Computed values

With HSE12, we obtain for Ru2CuNi2Co2 [Pm, no. 6] a DOS within ~0.4 eV of EF of 0.310 states/eV per atom, an electron spin polarization in an energy window around EF of -17.19 % and a maximum local spin moment of 2.334 μ_B.